First-principles data

crystal  space group  theory  result
W2Hg2O7  P2/c, No. 13  r²SCAN  formation energy from the elements -1.79 eV per atom
chalcopyrite silver aluminum selenide  I-42d, No. 122  r²SCAN  rms displacement of Ag along c at 298 K 0.187 Å; 298 K rms displacement ⟨u_⊥c²⟩^(1/2) of silver atoms 0.175 Å; rms displacement of Al along c at 298 K 0.110 Å; 298 K rms displacement ⟨u_⊥c²⟩^(1/2) of aluminum atoms 0.110 Å; rms displacement of Se along c at 298 K 0.129 Å; 298 K rms displacement ⟨u_⊥c²⟩^(1/2) of selenium atoms 0.116 Å